First-principles data

According to LDA, Cs₂PdI₂Br₄ (I4/mmm, tetragonal) has a unit-cell volume of 575.4 Å³, a number of atoms in the cell of 18 and a volume per atom of 31.97 Å³. At the HSE03 level, orthorhombic strontium molybdate(IV) shows a unit-cell volume of 247.3 Å³, a number of formula units Z of 4 and a volume per atom of 12.36 Å³. At the PBE level, Sr4SiIBr3 (P-43m) shows a unit-cell volume (Z = 1) of 397.6 Å³. At the LDA level, Ga₄PAs₂Sb (P3m1, trigonal) shows a unit-cell volume of 183.5 Å³, a number of formula units Z of 1 and a volume per atom of 22.94 Å³. At the OFR2 level, In (indium) (Im3̄m, cubic) shows a unit-cell volume (2 atoms) of 51.95 Å³. At the HSE06 level, zircon-type lutetium orthovanadate shows a unit-cell volume (Z = 4) of 309.5 Å³. At the PBEsol level, Na₂PbZn₂S₄ (C2/m, monoclinic) shows a unit-cell volume (18 atoms) of 409.5 Å³. According to r2SCAN+rVV10, KLa₂Ru₂Cl₂ (Amm2, orthorhombic) has a unit-cell volume of 377.9 Å³ and a number of formula units Z of 2. According to HSE06, CdMgTe2 (P4/mmm) has a unit-cell volume of 108.7 Å³ and a number of formula units Z of 1. At the optB86b-vdW level, Ti₃Co₃GeSi₂ (P6̄2m, hexagonal) shows a unit-cell volume of 117.8 Å³ and a number of formula units Z of 1. According to PBEsol, Ta₃V₇C₆ (P6̄2m, hexagonal) has a unit-cell volume of 164.0 Å³ and a number of atoms in the cell of 16. According to PBEsol, MgLi₂SiTe₄ (I4̄2m, tetragonal) has a unit-cell volume of 475.8 Å³, a number of formula units Z of 2 and a volume per atom of 29.74 Å³. At the PBE level, LiCaHSiO₄ (P2₁, monoclinic) shows a unit-cell volume of 177.0 Å³ and a number of formula units Z of 2. At the r2SCANh level, Cu₁₂TaO₄(PO₄)₃ (P3m1, trigonal) shows a unit-cell volume (32 atoms) of 377.6 Å³ and a volume per atom of 11.80 Å³. At the EAM (force field) level, TiNiPt3 (Cm) shows a unit-cell volume of 144.4 Å³ and a number of formula units Z of 2. According to PBEsol, V₂FeAu (P4/mmm, tetragonal) has a unit-cell volume of 53.51 Å³ and a number of atoms in the cell of 4. According to r²SCAN, Sr₂CaSbBr₂Cl (P4/mmm, tetragonal) has a unit-cell volume (Z = 1) of 247.9 Å³. According to PET-MAD-S 1.6 (machine-learned potential), La₂Cu₃Si (P6₃/mmc, hexagonal) has a unit-cell volume of 217.7 Å³ and a number of formula units Z of 2. At the HSE06 level, Gd₂Ni₂Si₅Ge (Amm2, orthorhombic) shows a unit-cell volume (20 atoms) of 323.1 Å³. At the r2SCAN+rVV10 level, HfPtSe₃Te (Pm, monoclinic) shows a unit-cell volume (12 atoms) of 298.9 Å³ and a volume per atom of 24.91 Å³. According to r²SCAN, Y₃PS₂ (Immm, orthorhombic) has a unit-cell volume of 260.9 Å³ and a number of atoms in the cell of 12. According to r²SCAN, Mg₄Rh₃Au (R3̄m, rhombohedral) has a unit-cell volume (hexagonal axes) of 364.6 Å³ and a number of atoms in the cell of 24. According to PBEsol, HfTa2Sb (Cmcm) has a unit-cell volume of 312.5 Å³, a number of atoms in the cell of 16 and a volume per atom of 19.53 Å³. At the PBEsol level, tetragonal beta-bismuth oxide shows a unit-cell volume of 335.1 Å³, a number of atoms in the cell of 20 and a volume per atom of 16.75 Å³.